{"formula": "Gd2Nb3Ge4", "sg": "Pnma", "xc": "DFT (r2SCAN)", "distance to the convex hull [meV atom⁻¹]": 0.0, "cohesive energy [eV atom⁻¹]": 5.54, "density of states at the Fermi level [per eV per atom]": 0.34, "band-structure Sommerfeld coefficient γ_band [mJ/(mol K²)]": 7.20, "crystallographic density Dx [g/cc]": 8.53}
{"formula": "hexagonal BLaNi₄", "sg": "P6/mmm", "xc": "DFT (r2SCAN)", "distance to the convex hull [meV atom⁻¹]": 0.0, "cohesive energy [eV atom⁻¹]": 5.17, "density of states at the Fermi level [per eV per atom]": 0.40, "band-structure Sommerfeld coefficient γ_band [mJ/(mol K²)]": 5.70, "crystallographic density Dx [g/cc]": 8.26}
{"formula": "BaAg2In2", "sg": "Pnma", "xc": "DFT (r2SCAN)", "distance to the convex hull [meV atom⁻¹]": 30, "cohesive energy [eV atom⁻¹]": 2.88, "density of states at the Fermi level [per eV per atom]": 0.62, "band-structure Sommerfeld coefficient γ_band [mJ/(mol K²)]": 7.30, "crystallographic density Dx [g/cc]": 7.21}
{"formula": "tetragonal Al₂CuTi", "sg": "P4/mmm", "xc": "DFT (r2SCAN)", "distance to the convex hull [meV atom⁻¹]": 47, "cohesive energy [eV atom⁻¹]": 4.30, "density of states at the Fermi level [per eV per atom]": 0.52, "band-structure Sommerfeld coefficient γ_band [mJ/(mol K²)]": 4.88, "crystallographic density Dx [g/cc]": 4.75}
{"formula": "orthorhombic AlNi₅Y₁₂", "sg": "Immm", "xc": "DFT (r2SCAN)", "distance to the convex hull [meV atom⁻¹]": 0.0, "cohesive energy [eV atom⁻¹]": 4.52, "density of states at the Fermi level [per eV per atom]": 0.93, "band-structure Sommerfeld coefficient γ_band [mJ/(mol K²)]": 39.4, "crystallographic density Dx [g/cc]": 5.20}
{"formula": "hexagonal BePaPt", "sg": "P6₃/mmc", "xc": "DFT (r2SCAN)", "distance to the convex hull [meV atom⁻¹]": 7, "cohesive energy [eV atom⁻¹]": 5.99, "density of states at the Fermi level [per eV per atom]": 0.75, "band-structure Sommerfeld coefficient γ_band [mJ/(mol K²)]": 5.34, "crystallographic density Dx [g/cc]": 13.66, "formation enthalpy with spin-orbit coupling [eV atom⁻¹]": -0.749}
{"formula": "MgFeCoP2", "sg": "I-4m2", "xc": "DFT (r2SCAN)", "distance to the convex hull [meV atom⁻¹]": 59, "cohesive energy [eV atom⁻¹]": 4.09, "density of states at the Fermi level [per eV per atom]": 0.30, "band-structure Sommerfeld coefficient γ_band [mJ/(mol K²)]": 3.50, "crystallographic density Dx [g/cc]": 5.32}
{"formula": "orthorhombic AlNi₂Y₂", "sg": "Immm", "xc": "DFT (r2SCAN)", "distance to the convex hull [meV atom⁻¹]": 0.0, "cohesive energy [eV atom⁻¹]": 4.75, "density of states at the Fermi level [per eV per atom]": 0.58, "band-structure Sommerfeld coefficient γ_band [mJ/(mol K²)]": 6.85, "crystallographic density Dx [g/cc]": 5.73}
{"formula": "rhombohedral Ag₄LaMg₂Sc", "sg": "R3̄m", "xc": "DFT (r2SCAN)", "distance to the convex hull [meV atom⁻¹]": 25, "cohesive energy [eV atom⁻¹]": 3.10, "density of states at the Fermi level [per eV per atom]": 0.78, "band-structure Sommerfeld coefficient γ_band [mJ/(mol K²)]": 14.64, "crystallographic density Dx [g/cc]": 6.41}
{"formula": "Sc4RuPd", "sg": "P4/mmm", "xc": "DFT (r2SCAN)", "distance to the convex hull [meV atom⁻¹]": 72, "cohesive energy [eV atom⁻¹]": 4.93, "density of states at the Fermi level [per eV per atom]": 0.80, "band-structure Sommerfeld coefficient γ_band [mJ/(mol K²)]": 11.28, "crystallographic density Dx [g/cc]": 5.43}
{"formula": "triclinic AgIrO₄", "sg": "P1̄", "xc": "DFT (r2SCAN)", "distance to the convex hull [meV atom⁻¹]": 93, "cohesive energy [eV atom⁻¹]": 4.02, "density of states at the Fermi level [per eV per atom]": 0.28, "band-structure Sommerfeld coefficient γ_band [mJ/(mol K²)]": 3.90, "crystallographic density Dx [g/cc]": 8.03, "formation enthalpy with spin-orbit coupling [eV atom⁻¹]": -0.478}
{"formula": "Ag2PtIn", "sg": "P4/mmm", "xc": "DFT (r2SCAN)", "distance to the convex hull [meV atom⁻¹]": 96, "cohesive energy [eV atom⁻¹]": 3.67, "density of states at the Fermi level [per eV per atom]": 0.34, "band-structure Sommerfeld coefficient γ_band [mJ/(mol K²)]": 3.16, "crystallographic density Dx [g/cc]": 12.52, "formation enthalpy with spin-orbit coupling [eV atom⁻¹]": -0.197}
{"formula": "orthorhombic AlB₃Ni₆", "sg": "Cmc2₁", "xc": "DFT (r2SCAN)", "distance to the convex hull [meV atom⁻¹]": 81, "cohesive energy [eV atom⁻¹]": 5.30, "density of states at the Fermi level [per eV per atom]": 0.41, "band-structure Sommerfeld coefficient γ_band [mJ/(mol K²)]": 9.6, "crystallographic density Dx [g/cc]": 7.17}
{"formula": "monoclinic Ga₂La₂Ni₄Y", "sg": "C2/m", "xc": "DFT (r2SCAN)", "distance to the convex hull [meV atom⁻¹]": 45, "cohesive energy [eV atom⁻¹]": 4.52, "density of states at the Fermi level [per eV per atom]": 0.61, "band-structure Sommerfeld coefficient γ_band [mJ/(mol K²)]": 12.87, "crystallographic density Dx [g/cc]": 7.23}
{"formula": "tetragonal AlCo₆Ge", "sg": "P4/mmm", "xc": "DFT (r2SCAN)", "distance to the convex hull [meV atom⁻¹]": 111, "cohesive energy [eV atom⁻¹]": 4.53, "density of states at the Fermi level [per eV per atom]": 0.66, "band-structure Sommerfeld coefficient γ_band [mJ/(mol K²)]": 12.40, "crystallographic density Dx [g/cc]": 8.13}
{"formula": "trigonal La₃P₂Rh₉", "sg": "P3̄m1", "xc": "DFT (r2SCAN)", "distance to the convex hull [meV atom⁻¹]": 12, "cohesive energy [eV atom⁻¹]": 5.67, "density of states at the Fermi level [per eV per atom]": 0.59, "band-structure Sommerfeld coefficient γ_band [mJ/(mol K²)]": 19.5, "crystallographic density Dx [g/cc]": 9.59}
{"formula": "La5Mg4Zn", "sg": "P4/mmm", "xc": "DFT (r2SCAN)", "distance to the convex hull [meV atom⁻¹]": 2, "cohesive energy [eV atom⁻¹]": 2.96, "density of states at the Fermi level [per eV per atom]": 0.87, "band-structure Sommerfeld coefficient γ_band [mJ/(mol K²)]": 20.4, "crystallographic density Dx [g/cc]": 4.67}
{"formula": "Ag2Au7", "sg": "P-31m", "xc": "DFT (r2SCAN)", "distance to the convex hull [meV atom⁻¹]": 12, "cohesive energy [eV atom⁻¹]": 3.34, "density of states at the Fermi level [per eV per atom]": 0.26, "band-structure Sommerfeld coefficient γ_band [mJ/(mol K²)]": 5.49, "crystallographic density Dx [g/cc]": 16.85, "formation enthalpy with spin-orbit coupling [eV atom⁻¹]": -0.039}
{"formula": "tetragonal CIn₂Ni₆", "sg": "P4/mmm", "xc": "DFT (r2SCAN)", "distance to the convex hull [meV atom⁻¹]": 50, "cohesive energy [eV atom⁻¹]": 4.54, "density of states at the Fermi level [per eV per atom]": 0.67, "band-structure Sommerfeld coefficient γ_band [mJ/(mol K²)]": 14.31, "crystallographic density Dx [g/cc]": 9.18}
{"formula": "NaCuTe2Se4", "sg": "I-42m", "xc": "r²SCAN+rVV10", "distance to the convex hull [meV atom⁻¹]": 88, "cohesive energy [eV atom⁻¹]": 2.89, "density of states at the Fermi level [per eV per atom]": 0.32, "band-structure Sommerfeld coefficient γ_band [mJ/(mol K²)]": 6.00, "crystallographic density Dx [g/cc]": 5.21, "formation enthalpy with spin-orbit coupling [eV atom⁻¹]": -0.254}
{"formula": "monoclinic Ag₃Mg₂Pd₄", "sg": "C2/m", "xc": "DFT (r2SCAN)", "distance to the convex hull [meV atom⁻¹]": 34, "cohesive energy [eV atom⁻¹]": 3.52, "density of states at the Fermi level [per eV per atom]": 0.28, "band-structure Sommerfeld coefficient γ_band [mJ/(mol K²)]": 5.94, "crystallographic density Dx [g/cc]": 9.19}
{"formula": "orthorhombic CDyRu₂Si", "sg": "Cmcm", "xc": "DFT (r2SCAN)", "distance to the convex hull [meV atom⁻¹]": 0.0, "density of states at the Fermi level [per eV per atom]": 0.45, "band-structure Sommerfeld coefficient γ_band [mJ/(mol K²)]": 5.25, "crystallographic density Dx [g/cc]": 9.03}
{"formula": "tetragonal CaPd₅Sc₄", "sg": "P4/mmm", "xc": "DFT (r2SCAN)", "distance to the convex hull [meV atom⁻¹]": 0.0, "cohesive energy [eV atom⁻¹]": 4.74, "density of states at the Fermi level [per eV per atom]": 0.53, "band-structure Sommerfeld coefficient γ_band [mJ/(mol K²)]": 12.4, "crystallographic density Dx [g/cc]": 6.70}
{"formula": "Sr3Au3Ge2", "sg": "Cmcm", "xc": "DFT (r2SCAN)", "distance to the convex hull [meV atom⁻¹]": 44, "cohesive energy [eV atom⁻¹]": 3.65, "density of states at the Fermi level [per eV per atom]": 0.27, "band-structure Sommerfeld coefficient γ_band [mJ/(mol K²)]": 5.12, "crystallographic density Dx [g/cc]": 7.62, "formation enthalpy with spin-orbit coupling [eV atom⁻¹]": -0.735}